We ran DFT (r2SCAN) on Zr4CN3 (Cmmm) and found that its wavenumber of the lowest-lying optical phonon at the Brillouin zone centre (negative if imaginary) is 144.7 1/cm, its isotropically averaged linear thermal expansion coefficient (TEC) at 300 K is 6.113 ×10⁻⁶ K⁻¹, its mode-averaged Grüneisen parameter at T = 300 K is 1.764, its C_p at 300 K is 158.72 J/(mol K) and its standard entropy at 298.15 K is 146.00 J/(mol K). When ordered ZnS0.5Te0.5 (P3m1) is calculated with DFT-PBEsol, the wavenumber of the lowest-lying optical phonon at the Brillouin zone centre (negative if imaginary) is 47.76 1/cm, the isotropically averaged linear thermal expansion coefficient (TEC) at 300 K is 7.947 ×10⁻⁶ K⁻¹, the in-plane (⊥ c) coefficient of linear thermal expansion at 300 K is 9.838 ×10⁻⁶ K⁻¹, the CTE ∥ c at 300 K is 4.165 ×10⁻⁶ K⁻¹, the mode-averaged Grüneisen parameter at T = 300 K is 0.857 and the C_p at 300 K is 47.22 J/(mol K). When Ni2CuAl (P4/mmm) is calculated with DFT-PBEsol, the wavenumber of the lowest-lying optical phonon at the Brillouin zone centre (negative if imaginary) is 183.3 1/cm, the isotropically averaged linear thermal expansion coefficient (TEC) at 300 K is 11.26 ×10⁻⁶ K⁻¹, the mode-averaged Grüneisen parameter at T = 300 K is 1.866, the C_p at 300 K is 92.80 J/(mol K) and the standard entropy at 298.15 K is 105.68 J/(mol K). When NiAs2 (C2/c) is calculated with DFT-PBEsol, the wavenumber of the lowest-lying optical phonon at the Brillouin zone centre (negative if imaginary) is 39.80 1/cm, the isotropically averaged linear thermal expansion coefficient (TEC) at 300 K is -1.617 ×10⁻⁶ K⁻¹, the mode-averaged Grüneisen parameter at T = 300 K is -0.149, the C_p at 300 K is 69.00 J/(mol K) and the standard entropy at 298.15 K is 96.12 J/(mol K).